DFT results

Within r²SCAN, Y2AuCu3 [P4mm] is found to have a cell volume (Z = 1) of 110.4 Å³ and a volume per atom of 18.40 Å³.
Within r²SCAN+rVV10, tetragonal Rb2ZnSnTe4 [I-42m] is found to have a cell volume (Z = 2) of 557.8 Å³.
Within r²SCAN, tetragonal Zr2As3Se [P4mm] is found to have a cell volume of 117.1 Å³ and a number of formula units Z of 1.
Ag2RuNbO6 [R-3] was studied in r²SCAN, where its cell volume (hexagonal axes) equals 784.8 Å³ and its number of formula units Z equals 6.
Within HSE, Sr2Se3 [I41md] is found to have a cell volume (20 atoms) of 568.4 Å³ and a volume per atom of 28.42 Å³.
Within PET-OMat-S (machine-learned potential), rhombohedral CdCrTe2 [R3m] is found to have a cell volume (hexagonal axes, Z = 3) of 398.0 Å³.
FeCo2Ni [R3m] was studied in GGA-PBEsol, where its cell volume (hexagonal axes, Z = 3) equals 127.1 Å³.
Within LDA, NaAlTe2 [Amm2] is found to have a cell volume of 216.6 Å³ and a number of atoms in the cell of 8.
orthorhombic iron dioxide [Ima2] was studied in r²SCAN+U, where its cell volume (12 atoms) equals 225.7 Å³.
tetragonal CuAuSn2Sb2 [P-4m2] was studied in SevenNet-0 (machine-learned potential), where its cell volume equals 150.8 Å³ and its number of formula units Z equals 1.
Within GGA-PBEsol, monoclinic La2ScAlO6 [P21/c] is found to have a cell volume of 238.5 Å³ and a number of atoms in the cell of 20.
Within OFR2, tetragonal MoRhCo6 [P4/mmm] is found to have a cell volume of 89.80 Å³ and a number of atoms in the cell of 8.
Mn6AuInC2 [P4/mmm] was studied in MACE-MPA-0 (machine-learned potential), where its cell volume (Z = 1) equals 126.1 Å³.
tetragonal CaPb4Te4Se [I4/m] was studied in r²SCAN, where its cell volume (20 atoms) equals 669.1 Å³.
Within r²SCAN+U, cubic K2NaCo(NO2)6 [Fm-3] is found to have a cell volume (88 atoms) of 1057 Å³.
Within r²SCAN, tetragonal CrMoNi10 [I4/mmm] (remark: doubtful) is found to have a cell volume (24 atoms) of 264.9 Å³.